Computed values

[r²SCAN+rVV10] Ge5S3Te2 (space group Immm): volume of the conventional unit cell = 443.2 Å³, number of formula units Z = 2
[SevenNet-0 (machine-learned potential)] Ga4H4K3Rb (space group Pm): unit cell volume (12 atoms) = 282.4 Å³